Computed values

With r2SCAN+rVV10, we obtain for CuAsO<sub>4</sub> (C2/m) a nearest-neighbour As–O distance of 1.82 angstrom and a nearest-neighbour Cu–O distance of 1.82 angstrom. Calculations on Al<sub>3</sub>Cu<sub>2</sub>NiTiHf<sub>2</sub> (Amm2) with r²SCAN yield a nearest-neighbour Cu–Al distance of 2.44 angstrom, a nearest-neighbour Ni–Al distance of 2.48 angstrom, a nearest-neighbour Ti–Ni distance of 2.57 angstrom and a nearest-neighbour Hf–Ni distance of 2.67 angstrom. Calculations on LuCsGeSe<sub>3</sub> (P2<sub>1</sub>/m) with r2SCAN+rVV10 yield a nearest-neighbour Ge–Se distance of 2.44 angstrom, a nearest-neighbour Lu–Se distance of 2.76 angstrom and a nearest-neighbour Cs–Se distance of 3.58 angstrom. Calculations on PuAg<sub>2</sub>CaCl<sub>8</sub> (P2/m) with r2SCAN+rVV10 yield a nearest-neighbour Pu–Cl distance of 2.61 angstrom, a nearest-neighbour Ag–Cl distance of 2.62 angstrom and a nearest-neighbour Ca–Cl distance of 2.64 angstrom. Calculations on pyrite-type CdSe2 (Pa-3) with r2SCAN+rVV10 yield a d<sub>NN</sub>(Se–Se) of 2.37 angstrom and a nearest-neighbour Cd–Se distance of 2.81 angstrom. With r2SCAN+rVV10, we obtain for AuAg<sub>2</sub>FrS<sub>2</sub> (C2/m) a nearest-neighbour Au–S distance of 2.33 angstrom, a nearest-neighbour Ag–S distance of 2.39 angstrom and a nearest-neighbour Fr–S distance of 3.66 angstrom. Calculations on LiHgPO4 (P-421m) with r2SCAN+rVV10 yield a nearest-neighbour P–O distance of 1.54 angstrom, a nearest-neighbour Li–O distance of 1.95 angstrom and a nearest-neighbour Hg–O distance of 2.07 angstrom. Calculations on AuAg<sub>14</sub>Mg (Amm2) with r²SCAN yield a d<sub>NN</sub>(Ag–Ag) of 2.87 angstrom and a nearest-neighbour Mg–Au distance of 2.89 angstrom. Calculations on C<sub>7</sub>H<sub>2</sub>BrCl<sub>2</sub>N (P2<sub>1</sub>/c) with r2SCAN+rVV10 yield a nearest-neighbour C–H distance of 1.08 angstrom, a nearest-neighbour C–N distance of 1.16 angstrom, a d<sub>NN</sub>(C–C) of 1.38 angstrom, a nearest-neighbour C–Cl distance of 1.71 angstrom and a nearest-neighbour C–Br distance of 1.88 angstrom. Calculations on CrCs<sub>2</sub>As<sub>2</sub> (Ibam) with r2SCAN+rVV10 yield a nearest-neighbour Cr–As distance of 2.41 angstrom and a nearest-neighbour Cs–As distance of 3.65 angstrom. With r²SCAN, we obtain for ScAg2In (P63/mmc) a d<sub>NN</sub>(Ag–Ag) of 2.75 angstrom, a nearest-neighbour Ag–In distance of 2.80 angstrom and a nearest-neighbour Sc–Ag distance of 2.94 angstrom. Calculations on Sc4AlGeN2 (P-6m2) with r²SCAN yield a nearest-neighbour Sc–N distance of 2.22 angstrom, a nearest-neighbour Sc–Ge distance of 2.86 angstrom and a nearest-neighbour Sc–Al distance of 3.02 angstrom. With r2SCAN+U, we obtain for Co<sub>2</sub>P<sub>2</sub>O<sub>7</sub>·2H<sub>2</sub>O (P2<sub>1</sub>/c) a nearest-neighbour H–O distance of 0.97 angstrom, a nearest-neighbour P–O distance of 1.51 angstrom and a nearest-neighbour Co–O distance of 2.04 angstrom. Calculations on Zn2Al (I4/mmm) with r²SCAN yield a d<sub>NN</sub>(Zn–Zn) of 2.73 angstrom and a d<sub>NN</sub>(Al–Al) of 2.77 angstrom. Calculations on LiNa<sub>4</sub>Br<sub>5</sub> (C2/m) with r2SCAN+rVV10 yield a nearest-neighbour Li–Br distance of 2.81 angstrom and a nearest-neighbour Na–Br distance of 2.91 angstrom. Calculations on GaPtCu<sub>2</sub> (Pmmn) with r²SCAN yield a d<sub>NN</sub>(Cu–Cu) of 2.53 angstrom and a nearest-neighbour Pt–Ga distance of 2.60 angstrom. Calculations on Ga<sub>2</sub>PtRhCa (I-4m2) with r²SCAN yield a nearest-neighbour Pt–Ga distance of 2.47 angstrom, a nearest-neighbour Rh–Ga distance of 2.47 angstrom and a nearest-neighbour Ca–Ga distance of 3.23 angstrom. With r2SCAN+rVV10, we obtain for C<sub>16</sub>H<sub>23</sub>NO<sub>8</sub> (P1) a nearest-neighbour C–H distance of 1.08 angstrom, a nearest-neighbour C–O distance of 1.21 angstrom, a nearest-neighbour O–N distance of 1.23 angstrom and a d<sub>NN</sub>(C–C) of 1.33 angstrom. With r²SCAN, we obtain for Cu2Ag2Au5 (C2/m) a nearest-neighbour Cu–Au distance of 2.75 angstrom and a nearest-neighbour Ag–Au distance of 2.80 angstrom. Calculations on In<sub>2</sub>Ir<sub>2</sub>Ba (I4/mmm) with r²SCAN yield a d<sub>NN</sub>(Ir–Ir) of 2.45 angstrom, a nearest-neighbour Ir–In distance of 2.78 angstrom and a nearest-neighbour Ba–Ir distance of 3.47 angstrom. With r2SCAN+rVV10, we obtain for Ag<sub>6</sub>BaTe<sub>4</sub> (Cm) a nearest-neighbour Ag–Te distance of 2.74 angstrom and a nearest-neighbour Ba–Te distance of 3.44 angstrom. Calculations on USc<sub>3</sub>K<sub>4</sub>Te<sub>8</sub> (R-3m) with r2SCAN+rVV10 yield a nearest-neighbour Sc–Te distance of 2.97 angstrom, a nearest-neighbour U–Te distance of 3.12 angstrom and a nearest-neighbour K–Te distance of 3.37 angstrom. Calculations on InYFr<sub>2</sub>Cl<sub>6</sub> (Fm-3m) with r2SCAN+rVV10 yield a nearest-neighbour Y–Cl distance of 2.62 angstrom, a nearest-neighbour In–Cl distance of 2.99 angstrom and a nearest-neighbour Fr–Cl distance of 3.97 angstrom. With r²SCAN, we obtain for In<sub>7</sub>SrK<sub>2</sub> (Cmcm) a d<sub>NN</sub>(In–In) of 2.94 angstrom, a nearest-neighbour Sr–In distance of 3.50 angstrom and a nearest-neighbour K–In distance of 3.52 angstrom.